Computed values

r2SCAN gives TiNb₆Ga [Amm2, No. 38] a minimum Ti–Nb interatomic distance of 2.80 Å, a shortest Nb–Nb distance of 2.81 Å and a minimum Ti–Ga interatomic distance of 2.84 Å. r²SCAN+U+rVV10 gives TlCu(CO₃)(OH) [P6₃/m, No. 176] a minimum H–O interatomic distance of 0.96 Å, a minimum C–O interatomic distance of 1.27 Å, a minimum Cu–O interatomic distance of 1.92 Å and a minimum Tl–O interatomic distance of 2.56 Å.